Calculated properties

Compound & Space group & Functional & Result \\
\hline
Cr2VO6 & P42/mnm & r²SCAN+U & unit cell volume 173.3 Å³; number of formula units Z 2 \\
hexagonal BaSn2 & P6/mmm, hexagonal & rVV10+SOC & unit cell volume (Z = 1) 110.5 Å³ \\